Simulation summary

| Formula | Space group | Functional | Result |
|---|---|---|---|
| IrNb4S8 | P63/mmc | r2SCAN meta-GGA | ε_2^inter(3 eV) 11; ε_2^inter(5 eV) 11 |
| SrPd3As2 | C2/m | r2SCAN meta-GGA | ε_2^inter(0.5 eV) 75; ε_2^inter(0.75 eV) 50; ε_2^inter(1 eV) 37; ε_2^inter(1.25 eV) 26; ε_2^inter(1.5 eV) 15; ε_2^inter(2 eV) 9.0 |
| HfNiIr | Cmcm | r2SCAN meta-GGA | ε_2^inter(3 eV) 19; ε_2^inter(5 eV) 13 |
| ScZrGe4 | Amm2 | r2SCAN meta-GGA | ε_2^inter(3 eV) 19; ε_2^inter(5 eV) 13 |
| Ca2NbPt3Si4 | P-4m2 | r2SCAN meta-GGA | ε_2^inter(0.5 eV) 51; ε_2^inter(0.75 eV) 38; ε_2^inter(1 eV) 28; ε_2^inter(1.25 eV) 28; ε_2^inter(1.5 eV) 24; ε_2^inter(2 eV) 24 |
| ErCu4Au | F-43m | r2SCAN meta-GGA | ε_2^inter(3 eV) 12; ε_2^inter(5 eV) 7.2 |
| InGa6Al | Amm2 | r2SCAN meta-GGA | ε_2^inter(3 eV) 5.3; ε_2^inter(5 eV) 1.5 |
| TiFeAl2 | F-43m | r2SCAN meta-GGA | ε_2^inter(0.5 eV) 42; ε_2^inter(0.75 eV) 21; ε_2^inter(1 eV) 28; ε_2^inter(1.25 eV) 38; ε_2^inter(1.5 eV) 38; ε_2^inter(2 eV) 23 |
| CaYPtSi3 | Imm2 | r2SCAN meta-GGA | ε_2^inter(3 eV) 13; ε_2^inter(5 eV) 8.9 |
| Pt2TiSi | Cmcm | r2SCAN meta-GGA | ε_2^inter(0.5 eV) 17; ε_2^inter(0.75 eV) 21; ε_2^inter(1 eV) 18; ε_2^inter(1.25 eV) 25; ε_2^inter(1.5 eV) 30; ε_2^inter(2 eV) 27 |
| CuSn2 | Pnma | r2SCAN meta-GGA | ε_2^inter(3 eV) 11; ε_2^inter(5 eV) 4.1 |
| ScZrMo4 | F-43m | r2SCAN meta-GGA | ε_2^inter(3 eV) 21; ε_2^inter(5 eV) 15 |
| CoRhSe4 | P2/m | r²SCAN+rVV10 | ε_2^inter(3 eV) 13; ε_2^inter(5 eV) 6.3 |
| La2Ni2Ge | Immm | r2SCAN meta-GGA | ε_2^inter(3 eV) 16; ε_2^inter(5 eV) 7.4 |
| Hf4InC2P | P-6m2 | r2SCAN meta-GGA | ε_2^inter(0.5 eV) 11; ε_2^inter(0.75 eV) 22; ε_2^inter(1 eV) 13; ε_2^inter(1.25 eV) 12; ε_2^inter(1.5 eV) 19; ε_2^inter(2 eV) 16 |
| NiBi | Cmcm | r2SCAN meta-GGA | ε_2^inter(3 eV) 20; ε_2^inter(5 eV) 8.0 |
| La3Pd2Ag3 | Cmcm | r2SCAN meta-GGA | ε_2^inter(3 eV) 9.9; ε_2^inter(5 eV) 6.1 |
| MnCo3 | Immm | r2SCAN meta-GGA | ε_2^inter(0.5 eV) 44; ε_2^inter(0.75 eV) 27; ε_2^inter(1 eV) 22; ε_2^inter(1.25 eV) 19; ε_2^inter(1.5 eV) 20; ε_2^inter(2 eV) 21 |
| PaCuGeO | P4/nmm | r2SCAN meta-GGA | ε_2^inter(0.5 eV) 20; ε_2^inter(0.75 eV) 28; ε_2^inter(1 eV) 46; ε_2^inter(1.25 eV) 38; ε_2^inter(1.5 eV) 37; ε_2^inter(2 eV) 15 |
| PdPtAuIn | F-43m | r2SCAN meta-GGA | ε_2^inter(0.5 eV) 75; ε_2^inter(0.75 eV) 17; ε_2^inter(1 eV) 7.1; ε_2^inter(1.25 eV) 7.1; ε_2^inter(1.5 eV) 10; ε_2^inter(2 eV) 10 |
| LaCu5Si3 | Cmcm | r2SCAN meta-GGA | ε_2^inter(0.5 eV) 58; ε_2^inter(0.75 eV) 46; ε_2^inter(1 eV) 43; ε_2^inter(1.25 eV) 35; ε_2^inter(1.5 eV) 24; ε_2^inter(2 eV) 19 |
| Nb14WAu | Cmmm | r2SCAN meta-GGA | ε_2^inter(0.5 eV) 143; ε_2^inter(0.75 eV) 81; ε_2^inter(1 eV) 55; ε_2^inter(1.25 eV) 36; ε_2^inter(1.5 eV) 29; ε_2^inter(2 eV) 24 |
| La3Ir2In3 | C2/m | r2SCAN meta-GGA | ε_2^inter(3 eV) 13; ε_2^inter(5 eV) 8.2 |
| Pr2Ga | Pnma | r2SCAN meta-GGA | ε_2^inter(3 eV) 15; ε_2^inter(5 eV) 5.7 |
| AcRh2Si | Cmcm | r2SCAN meta-GGA | ε_2^inter(3 eV) 15; ε_2^inter(5 eV) 6.3 |
| TiTaMoRh | F-43m | r2SCAN meta-GGA | ε_2^inter(0.5 eV) 27; ε_2^inter(0.75 eV) 42; ε_2^inter(1 eV) 46; ε_2^inter(1.25 eV) 38; ε_2^inter(1.5 eV) 43; ε_2^inter(2 eV) 33 |
| Ca4LaGa5 | P4/mmm | r2SCAN meta-GGA | ε_2^inter(0.5 eV) 47; ε_2^inter(0.75 eV) 23; ε_2^inter(1 eV) 22; ε_2^inter(1.25 eV) 23; ε_2^inter(1.5 eV) 24; ε_2^inter(2 eV) 16 |
| NiPd4Cu5 | P4/mmm | r2SCAN meta-GGA | ε_2^inter(0.5 eV) 40; ε_2^inter(0.75 eV) 34; ε_2^inter(1 eV) 35; ε_2^inter(1.25 eV) 30; ε_2^inter(1.5 eV) 27; ε_2^inter(2 eV) 18 |
| LuRuB2 | Pnma | r2SCAN meta-GGA | ε_2^inter(0.5 eV) 49; ε_2^inter(0.75 eV) 22; ε_2^inter(1 eV) 17; ε_2^inter(1.25 eV) 19; ε_2^inter(1.5 eV) 23; ε_2^inter(2 eV) 22 |
| Co2ZnAl | Fm-3m | r2SCAN meta-GGA | ε_2^inter(0.5 eV) 42; ε_2^inter(0.75 eV) 35; ε_2^inter(1 eV) 30; ε_2^inter(1.25 eV) 30; ε_2^inter(1.5 eV) 23; ε_2^inter(2 eV) 16 |
| Zr2MoGa | P4/mmm | r2SCAN meta-GGA | ε_2^inter(0.5 eV) 58; ε_2^inter(0.75 eV) 40; ε_2^inter(1 eV) 25; ε_2^inter(1.25 eV) 24; ε_2^inter(1.5 eV) 24; ε_2^inter(2 eV) 22 |
| Ti3Rh | Pm-3n | r2SCAN meta-GGA | ε_2^inter(0.5 eV) 121; ε_2^inter(0.75 eV) 65; ε_2^inter(1 eV) 42; ε_2^inter(1.25 eV) 42; ε_2^inter(1.5 eV) 44; ε_2^inter(2 eV) 26 |